Simulation summary

Crystal & Space group & Case & Functional & Average volume per atom [Å³ per atom] \\
\hline
CdZn3Se4 & R3m & (11-20) biaxial strain, ε = +1.2% & r²SCAN & 24.5 \\
NiRuTe4 & P-1 & - & r²SCAN & 24.8 \\
Sr3PbSe4 & P4/mmm & (001) biaxial strain, ε = -0.5% & SevenNet-0+D3(BJ) (machine-learned potential) & 29.5 \\
Co3Rh4Pt & P-6m2 & - & r²SCAN & 13.2 \\